Calculated properties

ordered MgSe0.5S0.5 [R-3m, #166] (at T = 600 K) was studied in r2SCAN meta-GGA, where its lattice thermal conductivity κ_L equals 2.7 W/mK, its isotopically pure lattice thermal conductivity equals 2.7 W/mK, its lattice thermal conductivity of a polycrystal with 100 nm grains equals 2.2 W/mK, its lattice thermal diffusivity equals 1.3 mm²/s, its C_V per unit volume equals 2.13 MJ/(m³ K) and its heat-capacity-weighted anharmonic phonon linewidth as a percentage of frequency equals 6.0.

a (001)-oriented Fe7N2Sn surface [P4/mmm, #123] (terminated by N over 2 Fe) was studied in r2SCAN meta-GGA, where its work function φ equals 4.29 eV.